[r2SCAN] orthorhombic As4CoNi3 [Pmma]: cell volume V (Z = 2) = 222.9 Å³
[r2SCAN] SnGeInSb3Te8 [Pm]: volume of the conventional unit cell (14 atoms) = 445.2 Å³, volume per atom = 31.80 Å³
[r2SCAN] trigonal O9SZr3 [P-3]: unit cell volume (Z = 2) = 362.7 Å³
[r²SCAN+rVV10] rhombohedral AuSb2Sr4 [R-3m]: unit cell volume (hexagonal axes, 21 atoms) = 717.4 Å³, volume per atom = 34.16 Å³
[PBEsol] monoclinic GeO4Si [P21]: cell volume V = 176.8 Å³, number of atoms in the cell = 12
[optPBE-vdW] monoclinic C18H10Cl2N2O4 [P21/c]: cell volume = 752.3 Å³, number of atoms in the cell = 72
[PBE] orthorhombic GeNa2Zn [Cmcm]: cell volume V (16 atoms) = 379.4 Å³
[r²SCAN+SOC] Al4Pt2GaGe [P-6m2]: conventional cell volume = 131.1 Å³, number of atoms in the cell = 8, volume per atom = 16.39 Å³